Compound & Space group & System & Method & Result \\
\hline
sigma-phase Ta$_2$Al & - & - & PBEsol+DMFT at 600 K with a fixed double counting & magnetic-ion contribution to the states at the poorer edge of the DMFT gap (0 if there is no gap or a wide band sets it) 0.00 %; electronic heat capacity coefficient by DMFT 4.62 mJ/(mol K²) \\
Ta$_2$NbIn & P4/mmm & - & r²SCAN & E_above_hull 72 meV/atom; atomisation energy per atom 6.17 eV/atom; Fermi-level density of states 0.45 per eV per atom; bare electronic specific heat coefficient γ 4.24 mJ/(mol K²); density 12.75 g/cc; spin-orbit-corrected formation energy per atom 0.003 eV/atom \\
MoP & P-6m2 & - & r²SCAN & average linear thermal expansion coefficient at room temperature 5.449 ppm/K; Grüneisen constant γ at room temperature 1.504; heat capacity at constant pressure (300 K) 42.96 J/(mol K); S_298.15 41.38 J/(mol K) \\
CaRh$_2$GaSi & I4mm & P = 10 GPa & PBEsol+DMFT & γ 4.475 mJ/(mol K²) \\
Sc$_4$MgCu$_3$ & Pmmm & - & r²SCAN & E_above_hull 55 meV/atom; atomisation energy per atom 3.85 eV/atom; Fermi-level density of states 0.73 per eV per atom; bare electronic specific heat coefficient γ 13.84 mJ/(mol K²); density 4.48 g/cc \\
LuZrTi$_2$P$_2$ & I4mm & biaxial ε$_∥$ = +0.75%, (001) plane & PBEsol+DMFT & γ 13.326 mJ/(mol K²) \\
FeZr$_2$Ga$_2$ & P4/mbm & - & PBEsol+DMFT & γ 33.740 mJ/(mol K²) \\
Y$_5$Rh$_3$ & P$\bar{1}$ & - & r²SCAN & E_above_hull 20 meV/atom; atomisation energy per atom 5.33 eV/atom; Fermi-level density of states 0.75 per eV per atom; bare electronic specific heat coefficient γ 14.16 mJ/(mol K²); density 6.43 g/cc \\
B2 MnNi & Pm-3m & - & r²SCAN, quasi-harmonic to first order, at constant pressure, with the electrons' part, if any & heat capacity at constant pressure at room temperature (r2SCAN) 47.0 J/(mol K) \\
PdPtZnGa & F-43m & - & r²SCAN & E_above_hull 47 meV/atom; atomisation energy per atom 4.13 eV/atom; Fermi-level density of states 0.36 per eV per atom; bare electronic specific heat coefficient γ 3.44 mJ/(mol K²); density 12.68 g/cc; spin-orbit-corrected formation energy per atom -0.589 eV/atom \\
Mg$_3$MnNi$_8$ & R3m & - & r²SCAN & E_above_hull 24 meV/atom; atomisation energy per atom 3.96 eV/atom; Fermi-level density of states 0.74 per eV per atom; bare electronic specific heat coefficient γ 21.0 mJ/(mol K²); density 6.55 g/cc \\
Ba$_2$TiPdO$_6$ & Fm$\bar{3}$m & - & GGA-PBEsol & lowest zone-center optical phonon frequency (negative if imaginary) 129.4 1/cm; average linear thermal expansion coefficient at room temperature 10.53 ppm/K; Grüneisen constant γ at room temperature 2.007; heat capacity at constant pressure (300 K) 208.4 J/(mol K); S_298.15 218.7 J/(mol K); signed birefringence (n$_ε$ − n$_ω$) 0.000 \\